First-principles data

Formula, Space group, Case, Method, Remark, Result
NaO4, P4/mbm, -, r2SCAN meta-GGA, -, distance to the next valence band of its spin 0.00 eV
In3P4Tl, P-43m, -, r2SCAN+rVV10, -, bulk modulus 67 GPa
AgCu5P, P4/mmm, -, r2SCAN meta-GGA, -, formation energy 0.03 eV/atom
BiGe3Sc8Te4, R-3m, -, r2SCAN meta-GGA, -, reflectance (450 nm) 39 %; reflectance (550 nm) 39 %; reflectance (633 nm) 46 %; reflectance (650 nm) 47 %
Sb6ScY5, C2/m, under biaxial strain of -1.5% in the (001) plane, DFT (PBEsol), -, "density of states within about 0.4 eV of the Fermi level 0.179 states/eV per atom; energy relative to the unstrained cell 3.579 meV/atom; mean in-plane stress, positive in tension -1.412 GPa"
La2Ni3Zn, Fmmm, -, r2SCAN meta-GGA, -, elastic constant (C11) 93.5 GPa; elastic constant (C12) 60.2 GPa; elastic constant (C13) 60.5 GPa; elastic constant (C22) 112 GPa; elastic constant (C23) 99.9 GPa; elastic constant (C33) 113 GPa
C2H6Cd, P2_1/c, pressurized to 6 GPa, SCAN0, -, calculated band gap 5.74 eV
beta-silicon nitride, -, "bands: hse06, direction: fastest, kelvin: 600, field: 100, length: 50, height: 1.4", "ensemble Monte Carlo (on r2SCAN's valleys corrected by HSE06, with an input set by hand)", with an input chosen by hand, maximum drift velocity of electrons at 600 K 2.56 10⁷ cm/s; field at which electrons reach 90% of their maximum velocity at 600 K 560 kV/cm; field at the electrons' peak velocity at 600 K 780 kV/cm; fall of the electrons' velocity between the field of its maximum and twice that field at 600 K 26 %; drift velocity of electrons at 100 kV/cm and 600 K 0.77 10⁷ cm/s; mean energy of electrons at 100 kV/cm and 600 K 0.086 eV